r2SCAN+rVV10 run on HoAs (100) (Fm-3m)/TbAs (100) (Fm-3m) interface finished: work of separation W_sep = 1.87 J m-2, shortest distance across the interface = 2.88 Å, work function of the film minus that of the substrate = 0.0650 eV
r2SCAN+U run on NiRuF6 (space group R-3) finished: principal EFG component Vzz at the Ni site = -1.83 ×10²¹ V/m², asymmetry parameter of the electric field gradient at Ni = 0.44, modulus of the nickel nuclear quadrupole coupling e²Qq/h = 7.17 MHz, Ni NQR frequency ν_NQR (highest line) = 3.70 MHz, principal EFG component Vzz at the Ru site = 24.5 ×10²¹ V/m², asymmetry parameter of the electric field gradient at Ru = 0.04